First-principles data

zinc-blende BeSe (F-43m)
functional: MS2
cell volume V: 136.4 Å³
number of formula units Z: 4

Al10As4S9 (R3)
functional: r2SCAN+rVV10
unit cell volume (hexagonal axes): 1536 Å³
number of formula units Z: 3
volume per atom: 22.26 Å³

Cs2PdBr4 (P4/mmm)
functional: PET-OMAD-S (machine-learned potential)
conventional cell volume: 284.5 Å³
number of atoms in the cell: 7

Cr3TaCN3 (P3m1)
functional: PET-OMat-S (machine-learned potential)
unit cell volume: 72.52 Å³
number of formula units Z: 1
volume per atom: 9.065 Å³

Nb3SeTe8 (C2/m)
functional: r2SCAN+D3(BJ)
conventional cell volume (Z = 2): 666.6 Å³

VCr2AlO6 (R3)
functional: GGA-PBE
remark: not the ground state
unit cell volume (hexagonal axes): 291.8 Å³
number of formula units Z: 3

Cd4MnSe2Te3 (Imm2)
functional: r2SCAN0
remark: not the ground state
cell volume (20 atoms): 635.0 Å³

Cu2GeTeS2 (Cc)
functional: r²SCAN
conventional cell volume (Z = 4): 501.6 Å³
volume per atom: 20.90 Å³